BaMnZnF6 [P312] by DFT (r2SCAN) => volume of the conventional unit cell (9 atoms) 144.2 Å³
Cd2ZnS2Te [No. 8] by DFT (r2SCAN) => volume of the conventional unit cell 313.4 Å³, number of formula units Z 2
Sn2Bi2TeS4 [No. 8] by DFT (LDA) => volume of the conventional unit cell (Z = 2) 493.6 Å³
ordered Zn0.5Cd0.5Se [No. 115] by DFT (r2SCAN) => volume of the conventional unit cell (8 atoms) 205.2 Å³, volume per atom 25.65 Å³
In7As2P5 [No. 160] by DFT (r2SCAN) => volume of the conventional unit cell (hexagonal axes) 1114 Å³, number of formula units Z 3
CuInS2 [No. 156] by DFT (r2SCAN) => volume of the conventional unit cell (4 atoms) 77.32 Å³
RbNbOF4 [No. 5] by DFT (r2SCAN) => volume of the conventional unit cell (Z = 2) 227.6 Å³, volume per atom 16.26 Å³
Fe2(C2O4)(HPO4)2·2H2O [No. 2] by r²SCAN+U+rVV10 => volume of the conventional unit cell (Z = 1) 263.4 Å³
Li4Zn2SiGeS8 [No. 5] by SevenNet-l3i5 (machine-learned potential) => volume of the conventional unit cell 645.3 Å³, number of formula units Z 2
ordered Cd0.5Zn0.5S0.75Se0.25 [No. 160] by Stillinger-Weber (force field) => volume of the conventional unit cell (hexagonal axes, 24 atoms) 553.7 Å³
HfNiB4 [No. 55] by DFT (PBE) => volume of the conventional unit cell 211.0 Å³, number of atoms in the cell 24, volume per atom 8.790 Å³
V2WSi3Ge3 [C2] by MACE-MPA-0 (machine-learned potential) => volume of the conventional unit cell 248.0 Å³, number of formula units Z 2
Zr3O [No. 193] by DFT (r2SCAN) => volume of the conventional unit cell (Z = 2) 146.6 Å³
(C2H6)(CH4)(HCl)2(PBrF2) [No. 2] by r²SCAN+rVV10 => volume of the conventional unit cell (42 atoms) 555.2 Å³
SnSi2O6 [No. 5] by rigid-ion Morse (force field) => volume of the conventional unit cell (Z = 2) 266.9 Å³, volume per atom 14.83 Å³
ordered GaP0.4As0.4Sb0.2 [No. 160] by DFT (PBEsol) => volume of the conventional unit cell (hexagonal axes, 30 atoms) 682.6 Å³
PtCu9Au2 [P4/mmm] by DFT (r2SCAN) => volume of the conventional unit cell 154.0 Å³, number of atoms in the cell 12, volume per atom 12.83 Å³
Ti2PtNiSi2 [No. 11] by DFT (PBE) => volume of the conventional unit cell 169.3 Å³, number of atoms in the cell 12
ZrSn2O6 [No. 136] by DFT (r2SCAN) => volume of the conventional unit cell (18 atoms) 222.8 Å³, volume per atom 12.38 Å³
zinc-blende AlP [No. 216] by DFT (PBE) => volume of the conventional unit cell 166.9 Å³, number of atoms in the cell 8, volume per atom 20.86 Å³
Ba2LaTaO6 [No. 148] by DFT (PBE) => volume of the conventional unit cell (hexagonal axes, Z = 3) 493.6 Å³, volume per atom 16.45 Å³
MoSiN2S [No. 156] by DFT (r2SCAN) => volume of the conventional unit cell 64.85 Å³, number of formula units Z 1
As2Se3 [No. 12] by rev-vdW-DF2 => volume of the conventional unit cell 475.3 Å³, number of atoms in the cell 20, volume per atom 23.77 Å³
RhZnAl4 [No. 141] by SevenNet-0 (machine-learned potential) => volume of the conventional unit cell (24 atoms) 428.6 Å³, volume per atom 17.86 Å³